Mo$_{7}$La$_{7}$O$_{30}$ [R-3]
functional: r2SCAN+U
F$_{vib}$(50 K): 65 meV per atom
F$_{vib}$(100 K): 63 meV per atom
F$_{vib}$(200 K): 53 meV per atom
F$_{vib}$(298 K): 35 meV per atom
F$_{vib}$(600 K): -57 meV per atom
F$_{vib}$(1000 K): -234 meV per atom

Mg$_{3}$PtO$_{8}$B$_{2}$ [C2/m], p-type transport
functional: r2SCAN+SOC
thermopower at 300 K for a doping level of 1e+18 cm⁻³: 672 uV/K
thermopower at 300 K for a doping level of 1e+19 cm⁻³: 474 uV/K
thermopower at 300 K for a doping level of 1e+20 cm⁻³: 278 uV/K
thermopower at 300 K for a doping level of 1e+21 cm⁻³: 110 uV/K

PdTi$_{2}$Si$_{2}$ [Immm]
functional: PBEsol+DMFT
largest paramagnetic-state d-shell local moment at long times: 0.154 μ_B
largest instantaneous d-shell magnetic moment: 1.649 μ_B
mass enhancement m*/m: 1.170

TiCu$_{2}$Te$_{3}$ [C2/m]
functional: r2SCAN+rVV10
E$_{form}$: -0.48 eV atom⁻¹

GdTiGe [I4/mmm]
functional: r2SCAN
average phonon frequency of the Gd atoms: 104 cm^-1
average phonon frequency of the Ti atoms: 194 cm^-1
average phonon frequency of the Ge atoms: 161 cm^-1

P63/mmc Tb(10-11) on R-3m Ca2PI(0001)
functional: r2SCAN+rVV10
remark: this method failed a lab check: work of separation
interfacial work of separation: 0.69 J/m2

SrO [P6$_{3}$/mmc]
functional: r2SCAN+D3(BJ)
mean clamped-ion dielectric constant: 3.626
long-wavelength index of refraction (isotropic average): 1.904
birefringence (n$_{e}$ − n$_{o}$): 0.036
experiment: SrO (Fm-3m): electronic permittivity = 3.31 (square of refractive index, labelled sodium D line), refractive index = 1.802 (extrapolated to infinite wavelength)

MgGeTeO6 [P-31c], Li on Mg's site, in equilibrium with the phases into which the crystal would decompose
functional: r2SCAN with HSE06 band edges
remark: further charges may be stable
defect formation energy ΔH$_{D}$,q (q = +1, E$_{F}$ = E$_{V}$): 3.06 eV
defect formation energy ΔH$_{D}$,q (q = 0, E$_{F}$ = E$_{V}$): 2.41 eV
defect formation energy ΔH$_{D}$,q (q = -1, E$_{F}$ = E$_{V}$): 3.67 eV